Simulation summary

| formula | space group | method | remark | result |
|---|---|---|---|---|
| GeSi<sub>7</sub> | I-42m, no. 121 | GFN1-xTB (tight binding) | - | cell volume V 356.6 Å³; number of formula units Z 2 |
| LaYGa2O6 | I-4 | r²SCAN+rVV10 | - | cell volume V 2064 Å³; number of formula units Z 16; volume per atom 12.90 Å³ |
| Tl<sub>2</sub>Pd<sub>5</sub>NiH<sub>2</sub> | P4/mmm, no. 123 | GGA-PBEsol | - | cell volume V 129.5 Å³; number of atoms in the cell 10 |
| TiNbMo | I4mm | r²SCAN | - | cell volume V 100.2 Å³; number of formula units Z 2 |
| SiTe | Cmc2<sub>1</sub>, no. 36 | r²SCAN+D3(BJ) | - | cell volume V (Z = 4) 229.2 Å³ |
| Cu<sub>2</sub>Ni | Fm-3m, no. 225 | r²SCAN+rVV10 | - | cell volume V 155.9 Å³; number of atoms in the cell 12 |
| PtVTa<sub>5</sub>Sb | Pmm2, no. 25 | GGA-PBEsol | - | cell volume V 136.0 Å³; number of atoms in the cell 8; volume per atom 17.00 Å³ |
| CaO<sub>2</sub> | Cmcm, no. 63 | HSE | - | cell volume V (Z = 4) 170.8 Å³ |
| TiPbBr<sub>6</sub> | P312, no. 149 | r²SCAN+D3(BJ) | - | cell volume V 265.5 Å³; number of atoms in the cell 8 |
| Sn<sub>6</sub>Ru<sub>5</sub>Fe | C2/m, no. 12 | HISS | - | cell volume V (Z = 2) 461.4 Å³ |
| Zr₄In₂AlGa | Cmmm | r²SCAN+D3(BJ) | - | cell volume V (32 atoms) 645.2 Å³ |
| Ge<sub>2</sub>C | C2/m, no. 12 | r²SCAN | - | cell volume V 1416 Å³; number of atoms in the cell 72 |
| W<sub>3</sub>Zr<sub>3</sub>Ge<sub>2</sub>Si | P-62m, no. 189 | MACE-MPA-0 (machine-learned potential) | - | cell volume V 154.8 Å³; number of formula units Z 1 |
| BiY<sub>2</sub>O<sub>2</sub> | I4/mmm, no. 139 | LDA | - | cell volume V 190.0 Å³; number of formula units Z 2 |
| VNb<sub>2</sub>Se<sub>8</sub>S | P2<sub>1</sub>/m, no. 11 | r²SCAN+rVV10 | - | cell volume V 506.2 Å³; number of atoms in the cell 24; volume per atom 21.09 Å³ |
| Fr2AgBiCl6 | Fm-3m | r²SCAN | - | cell volume V (Z = 4) 1281 Å³ |
| Y<sub>2</sub>La<sub>2</sub>GePTe<sub>2</sub> | P2/m, no. 10 | WC | - | cell volume V 227.4 Å³; number of atoms in the cell 8 |
| Bi<sub>2</sub>Li<sub>2</sub>SO<sub>3</sub> | Imm2, no. 44 | r²SCAN+D3(BJ) | - | cell volume V 299.4 Å³; number of formula units Z 2 |
| Nb<sub>2</sub>Zr<sub>7</sub> | P-6m2, no. 187 | PET-MAD-S 1.6 (machine-learned potential) | - | cell volume V 198.4 Å³; number of atoms in the cell 9 |
| Pb<sub>2</sub>AsF | Pmmn, no. 59 | LDA | - | cell volume V (Z = 2) 192.0 Å³ |
| MoTiN | P4/nmm, no. 129 | r²SCAN+SOC | - | cell volume V 70.75 Å³; number of atoms in the cell 6 |
| Zr<sub>5</sub>Sb<sub>4</sub> | P6<sub>3</sub>/mcm, no. 193 | PET-OMAD-S (machine-learned potential) | - | cell volume V (18 atoms) 387.2 Å³ |
| Zn<sub>2</sub>Hg<sub>2</sub>SSe<sub>3</sub> | Pm, no. 6 | r²SCAN | - | cell volume V 201.5 Å³; number of formula units Z 1 |
| MgIn2 | P4/mmm | r²SCAN | - | cell volume V 284.6 Å³; number of formula units Z 4; volume per atom 23.72 Å³ |
| TiWAl | Fmm2 | LDA | - | cell volume V 551.4 Å³; number of formula units Z 12 |
| AlGaAg<sub>2</sub>S<sub>4</sub> | C2, no. 5 | r²SCAN+rVV10 | - | cell volume V 337.3 Å³; number of atoms in the cell 16; volume per atom 21.08 Å³ |
| CoNiKF<sub>6</sub> | P4<sub>2</sub>/mmc, no. 131 | r²SCAN+U | - | cell volume V (18 atoms) 240.8 Å³; volume per atom 13.38 Å³ |
| Pt2AuCu | P4mm | r²SCAN+rVV10 | - | cell volume V 59.11 Å³; number of atoms in the cell 4 |
| LiBrF | I4/mmm | SevenNet-l3i5 (machine-learned potential) | doubtful: it relaxed to a cell whose proportions differ from the given one's by over 8% | cell volume V (Z = 4) 207.3 Å³; volume per atom 17.27 Å³ |
| C<sub>4</sub>H<sub>3</sub>RuO<sub>4</sub>P | Cc, no. 9 | SevenNet-l3i5+D3(BJ) (machine-learned potential) | doubtful: it relaxed to a cell whose proportions differ from the given one's by over 8% | cell volume V (52 atoms) 770.9 Å³; volume per atom 14.83 Å³ |
| YCoTiI7 | C2/m | r²SCAN+U+rVV10 | - | cell volume V 1432 Å³; number of atoms in the cell 40 |
| Pd<sub>5</sub>NbP | P4/mmm, no. 123 | r²SCAN | - | cell volume V 107.0 Å³; number of formula units Z 1 |